First-principles data

| crystal | space group | functional | result |
|---|---|---|---|
| B4W | No. 194 | DFT-r2SCAN | magnetic moment per formula unit 0.00 μB |
| LaMoN3 | Pna21 | r²SCAN+rVV10 | total magnetic moment 0.00 μB/formula unit |
| AuCu2Zn2 | No. 139 | DFT-r2SCAN | total spin moment 0.00 μB per formula unit |
| P2S6Tl2 | No. 71 | r²SCAN+rVV10 | total magnetic moment per formula unit 0.00 μB |